PBEsol, for the best-conducting or the mean polarisation run on Ti3As (#223), wavelength: 800, thickness: 10 finished: lowest plasmon energy (best-conducting or mean polarization) = 19.42 eV
r2SCAN, for the best-conducting or the mean polarisation run on CsAu2Zn (R-3m) finished: lowest plasmon energy (best-conducting or mean polarization) = 6.38 eV
PBEsol, for the best-conducting or the mean polarisation run on Ba2GaGe3F2 (P-4m2), wavelength: 633, thickness: 10 finished: lowest plasmon energy (best-conducting or mean polarization) = 8.80 eV
r2SCAN, for the best-conducting or the mean polarisation run on LiMg2Pt3Sb3 (#156) finished: lowest plasmon energy (best-conducting or mean polarization) = 2.45 eV
r2SCAN, for the best-conducting or the mean polarisation run on ScPdGe (Pnma) finished: lowest plasmon energy (best-conducting or mean polarization) = 15.69 eV
r2SCAN, for the best-conducting or the mean polarisation run on HfTiCH2 (#156), wavelength: 633, thickness: 10 finished: lowest plasmon energy (best-conducting or mean polarization) = 21.09 eV
r2SCAN+rVV10, for the best-conducting or the mean polarisation run on TlPbTe2Cl2 (P21/m) finished: lowest plasmon energy (best-conducting or mean polarization) = 2.57 eV
r2SCAN, for the best-conducting or the mean polarisation run on MgPdSn (#62) finished: lowest plasmon energy (best-conducting or mean polarization) = 13.84 eV
r2SCAN, for the best-conducting or the mean polarisation run on NiAs-type vanadium phosphide finished: lowest plasmon energy (best-conducting or mean polarization) = 21.34 eV
r2SCAN, for the best-conducting or the mean polarisation run on TiPd3 (#194) (remark: above a zero of ε1 at 0.49 eV that is too damped to count) finished: lowest plasmon energy (best-conducting or mean polarization) = 9.51 eV
r2SCAN, for the best-conducting or the mean polarisation run on SrHg4 (Imma) finished: lowest plasmon energy (best-conducting or mean polarization) = 6.55 eV
r2SCAN, for the best-conducting or the mean polarisation run on YMgNi (#63) finished: lowest plasmon energy (best-conducting or mean polarization) = 12.24 eV
PBEsol, for the best-conducting or the mean polarisation run on Pd2GaAl2 (#164), wavelength: 633, thickness: 10 (remark: above a zero of ε1 at 2.77 eV that is too damped to count) finished: lowest plasmon energy (best-conducting or mean polarization) = 15.92 eV
r2SCAN+rVV10, for the best-conducting or the mean polarisation run on Na6SeI (#38) finished: lowest plasmon energy (best-conducting or mean polarization) = 2.33 eV
PBEsol, for the best-conducting or the mean polarisation run on CaPd2Zn3 (P6/mmm), wavelength: 532, thickness: 10 finished: lowest plasmon energy (best-conducting or mean polarization) = 6.64 eV
PBEsol, for the best-conducting or the mean polarisation run on Pt3Ga2Al3Si (Imm2), wavelength: 532, thickness: 10 finished: lowest plasmon energy (best-conducting or mean polarization) = 16.58 eV